Calculations on Mg$_{2}$MnPd$_{3}$ [C2/m] with r²SCAN yield a Mn 3d contribution to N(E$_{F}$) in states per eV per Mn atom of 0.21 and a Pd 4d contribution to N(E$_{F}$) in states per eV per Pd atom of 0.12.
With r²SCAN, we obtain for Mn$_{2}$PtZn [F$\bar{4}$3m] a Mn 3d contribution to N(E$_{F}$) in states per eV per Mn atom of 0.61, a Pt 5d contribution to N(E$_{F}$) in states per eV per Pt atom of 0.23 and a Zn 3d contribution to N(E$_{F}$) in states per eV per Zn atom of 0.010.
With r²SCAN, we obtain for LaPt$_{3}$Zn$_{2}$ [P6/mmm] a La 5d contribution to N(E$_{F}$) in states per eV per La atom of 0.60, a La 4f contribution to N(E$_{F}$) in states per eV per La atom of 0.12, a Pt 5d contribution to N(E$_{F}$) in states per eV per Pt atom of 0.20 and a Zn 3d contribution to N(E$_{F}$) in states per eV per Zn atom of 0.014.
Calculations on Ti$_{4}$TaFe$_{5}$ [P4/mmm] with r²SCAN yield a Ti 3d contribution to N(E$_{F}$) in states per eV per Ti atom of 0.27, a Ta 5d contribution to N(E$_{F}$) in states per eV per Ta atom of 0.55 and a Fe 3d contribution to N(E$_{F}$) in states per eV per Fe atom of 0.33.
With r²SCAN, we obtain for Hf$_{2}$FeCu$_{3}$Al$_{2}$ [P3m1] a Hf 5d contribution to N(E$_{F}$) in states per eV per Hf atom of 0.77, a Fe 3d contribution to N(E$_{F}$) in states per eV per Fe atom of 0.56, a Cu 3d contribution to N(E$_{F}$) in states per eV per Cu atom of 0.12 and an Al 3p contribution to N(E$_{F}$) in states per eV per Al atom of 0.33.
Calculations on Ca2Pd2Zn [C2/c] with r²SCAN yield a Ca 3d contribution to N(E$_{F}$) in states per eV per Ca atom of 0.34, a Pd 4d contribution to N(E$_{F}$) in states per eV per Pd atom of 0.11 and a Zn 3d contribution to N(E$_{F}$) in states per eV per Zn atom of 0.008.
With r²SCAN, we obtain for Hf$_{4}$CoNi$_{3}$ [Pmm2] a Hf 5d contribution to N(E$_{F}$) in states per eV per Hf atom of 0.82, a Co 3d contribution to N(E$_{F}$) in states per eV per Co atom of 0.36 and a Ni 3d contribution to N(E$_{F}$) in states per eV per Ni atom of 0.25.
Calculations on Ni$_{5}$Pt$_{2}$ [C2/m] with r²SCAN yield a Ni 3d contribution to N(E$_{F}$) in states per eV per Ni atom of 1.19 and a Pt 5d contribution to N(E$_{F}$) in states per eV per Pt atom of 0.47.